DFT results

- Ba2SrCaAu (P4/mmm): DFT (PBEsol) unit cell volume 234.8 Å³, number of formula units Z 1
- Nb3Mo3AlSn (R3): DFT (PBEsol) conventional cell volume (hexagonal axes, 24 atoms) 397.0 Å³